crystal; space group; theory; result
Co2Ni3; R-3m, rhombohedral; DFT-r2SCAN; "ρλ along the worst axis 10.4 ×10⁻¹⁶ Ω m²; transport spin polarisation 38 %"
TiAgZn2; P4/mmm; DFT-r2SCAN; ρλ along the worst axis 26.7 ×10⁻¹⁶ Ω m²
Sc4Cu2ZnGa; R-3m, rhombohedral; DFT-r2SCAN; ρλ along the worst axis 13.3 ×10⁻¹⁶ Ω m²
Mg3In2Ga; Cmmm, orthorhombic; DFT-r2SCAN; ρλ along the worst axis 10.0 ×10⁻¹⁶ Ω m²
Y2RuIrGa4; Amm2, orthorhombic; DFT-r2SCAN; ρλ along the worst axis 16.2 ×10⁻¹⁶ Ω m²
Au8Ga2Sn; C2/m, monoclinic; DFT-r2SCAN; ρλ along the worst axis 15.1 ×10⁻¹⁶ Ω m²
Ba3Ru2OsO9; R-3m, rhombohedral; DFT-r2SCAN; "ρλ along the worst axis 118 ×10⁻¹⁶ Ω m²; transport spin polarisation 98 %"
ZrMn2Ga5; I4/mmm, tetragonal; DFT-r2SCAN; "ρλ along the worst axis 28.8 ×10⁻¹⁶ Ω m²; transport spin polarisation 10 %"
U2W2C3; C2/m; DFT-r2SCAN; ρλ along the worst axis 32.9 ×10⁻¹⁶ Ω m²
ScTi2; Cmcm, orthorhombic; DFT-r2SCAN; ρλ along the worst axis 183 ×10⁻¹⁶ Ω m²
HfZrTiPd4As4; Pm; DFT-r2SCAN; ρλ along the worst axis 337 ×10⁻¹⁶ Ω m²
W2Ru5ZnB2; P4/mbm, tetragonal; DFT-r2SCAN; ρλ along the worst axis 53.6 ×10⁻¹⁶ Ω m²
Pd2ZrAl; P63/mmc, hexagonal; DFT-r2SCAN; ρλ along the worst axis 15.4 ×10⁻¹⁶ Ω m²
Sr2In3Sn2; C2/m, monoclinic; DFT-r2SCAN; ρλ along the worst axis 25.9 ×10⁻¹⁶ Ω m²
Mg4Pt2AlGe; P-6m2; DFT-r2SCAN; ρλ along the worst axis 232 ×10⁻¹⁶ Ω m²
CaNi2Rh3; P6/mmm, hexagonal; DFT-r2SCAN; ρλ along the worst axis 9.23 ×10⁻¹⁶ Ω m²